Calculated properties

Gd<sub>2</sub>IrO<sub>6</sub> (P2<sub>1</sub>2<sub>1</sub>2<sub>1</sub>, No. 19), at 300 K by r²SCAN → frequency below which heat is carried in 100 nm grains (50%) 51 cm-1, frequency below which heat is carried in 100 nm grains (90%) 125 cm-1
Sr<sub>2</sub>GeO<sub>4</sub> (P2<sub>1</sub>/c, No. 14) by r²SCAN → magnetic moment 0.00 μB/atom
Lu<sub>5</sub>CN<sub>4</sub> (I4/mmm, No. 139) by r²SCAN → magnetic moment 0.00 μB/atom
Ir<sub>5</sub>B<sub>4</sub> (P6<sub>3</sub>/mmc, No. 194) by r²SCAN → mean Bader charge (Ir) -0.23 e, mean Bader charge (B) 0.29 e
ZrTiSe<sub>4</sub> (P2/m, No. 10), -1% uniaxial strain along [010] by LDA → density of states within about 0.2 eV of the Fermi level 0.256 states/eV per atom, energy relative to the unstrained cell 0.738 meV/atom, uniaxial stress, positive in tension -1.078 GPa
CaAl2Si2-type BaMg<sub>2</sub>As<sub>2</sub> (P-3m1, No. 164), Ba<sub>Mg</sub>, in the growth that favours it most by r2SCAN+rVV10 with HSE06 band edges → formation energy with Fermi level at valence band top (charge +1) 1.96 eV, formation energy with Fermi level at valence band top (charge 0) 1.70 eV
InHfSbO6 (P-31c), at 300 K by r²SCAN → lattice thermal conductivity within one 100 nm grain (a) 5.5 W/(m K), lattice thermal conductivity within one 100 nm grain (b) 5.5 W/(m K), lattice thermal conductivity within one 100 nm grain (c) 4.9 W/(m K)
Na3CuSe2 (R-3c) by r2SCAN+rVV10 → hole mass (in the ab plane) 2.3 m_e, hole mass (along c) 1.1 m_e
Cs<sub>6</sub>O<sub>2</sub>Te (P31m, No. 157) by r2SCAN+rVV10 → computed band gap 1.79 eV
Mg2InSbO6 (R3), holes by HSE06 + spin-orbit coupling → highest power factor over relaxation time (300 K) 29 ×10¹⁰ W/(m K² s), highest power factor over relaxation time (600 K) 31 ×10¹⁰ W/(m K² s), highest power factor over relaxation time (900 K) 29 ×10¹⁰ W/(m K² s)
β-AgI (P63mc), on the r2SCAN+rVV10 structure by HISS → computed least direct gap 2.96 eV [expt.: band gap = 2.8 eV (wurtzite, 300 K)]
Y4In3 (R-3) by r²SCAN → magnetic moment 0.00 μB/atom
BeGa<sub>2</sub>SiN<sub>4</sub> (I-42m, No. 121) by PBEsol → lowest optical phonon at the zone centre (negative if imaginary) 217.7 cm⁻¹, mean electronic relative permittivity 5.170, mean lattice thermal conductivity at 300 K 87.39 W/(m K), lattice thermal conductivity across the c axis at 300 K 89.39 W/(m K), mean lattice thermal conductivity at 300 K with a single isotope of each element 95.57 W/(m K), long-wavelength refractive index (mean over directions) 2.274
Sr<sub>3</sub>Pd<sub>7</sub>Pt<sub>2</sub> (R-3m, No. 166) by r²SCAN → permittivity at 633 nm (ε1) -3.2, permittivity at 633 nm (ε2) 21
Fm-3m Ag(111) on C2/c SnNb2O6(100) by r2SCAN+rVV10 → shortest distance across 2.76 Å, interface dipole 0.941 eV
GaAl<sub>3</sub>P<sub>3</sub>As (Amm2, No. 38) by PBEsol (remark: doubtful) → mean electronic relative permittivity 9.282, long-wavelength refractive index (mean over directions) 3.047
Tb<sub>2</sub>Tl (Pmmn, No. 59) by r²SCAN → nearest neighbours (Tb–Tl) 3.06 Å, nearest neighbours (Tb–Tb) 3.19 Å
CuHg<sub>2</sub>BSe<sub>4</sub> (I-4, No. 82), at 300 K by r²SCAN → median free path (heat carriers) 26 nm, median speed (heat carriers) 1.5 km/s, median lifetime (heat carriers) 13 ps
Ca<sub>2</sub>Rh<sub>2</sub>Al<sub>3</sub> (C2/m, No. 12) by r²SCAN → electrons per atom (filled shells, Rh 4d) 8.7, band centre from the Fermi level (filled shells, Rh 4d) -2.57 eV, electrons per atom (filled shells, Al 3p) 2.3, band centre from the Fermi level (filled shells, Al 3p) -2.83 eV
Pt<sub>2</sub>Ag<sub>2</sub>Au<sub>3</sub> (C2/m, No. 12) by r²SCAN → nearest neighbours (Pt–Pt) 2.75 Å, nearest neighbours (Ag–Au) 2.82 Å, nearest neighbours (Au–Au) 2.84 Å
ZrFe<sub>4</sub>Al (F-43m, No. 216) by r²SCAN → shear modulus 75 GPa
PdAgAu4 (P-1) by r²SCAN → field gradient Vzz (Pd) -1.40 ×10²¹ V/m², field gradient's asymmetry (Pd) 0.35, quadrupole coupling size (Pd) 22.4 MHz, highest NQR line (Pd) 6.56 MHz, field gradient Vzz (Ag) 2.17 ×10²¹ V/m², field gradient's asymmetry (Ag) 0.27
33R-SiC (R3m, No. 160) by r²SCAN → strongest infrared line 800 cm-1, strongest infrared line's intensity 1684 km/mol, total infrared intensity 2587 km/mol, highest polar longitudinal frequency 978 cm-1 [expt.: SiC (cubic, F-43m): zone-centre LO phonon = 972 cm⁻¹]
CaFe2Ga3 (Cmcm) by r²SCAN → nearest neighbours (Fe–Ga) 2.46 Å, nearest neighbours (Ca–Ga) 3.11 Å